Formula & Space group & Functional & ρ (I ∥ a) at room temperature [micro-ohm cm] & Electrical resistivity along the c axis at room temperature [micro-ohm cm] \\
\hline
hexagonal Ti$_{2}$GeN & #194 & r2SCAN & 15 & 42 \\